DFT results

We ran DFT-PBEsol on Rh3Co7 (P3m1) (remark: another spin order may be lower) and found that its total magnetic moment is 12.26 μB/formula unit.